Within GGA-PBEsol, neutral antisite Ga on the vanadium sublattice (site 2 of 2) in GaV3N (space group Cmcm, orthorhombic) (30-atom supercell, referenced to the pure elements) is found to have an E_form of 2.06 eV.

Within r²SCAN, TaSr3NaO6 (space group R-3c, rhombohedral) (for T = 300 K) is found to have a lattice thermal conductivity along the a axis of 4.0 W m-1 K-1, a b-direction phonon thermal conductivity k_ph of 4.0 W m-1 K-1 and a c-axis phonon thermal conductivity k_ph of 4.6 W m-1 K-1.

TaY4N5 (space group I4, tetragonal) was studied in r²SCAN, where its second-order elastic constant C16 equals -8.1 GPa.

Within r²SCAN, TaYb3O6 (space group C2/m, monoclinic) is found to have a number of electrons in occupied 2p states per O atom of 4.9 and a centroid of the occupied O 2p PDOS (E_F = 0) of -5.52 eV.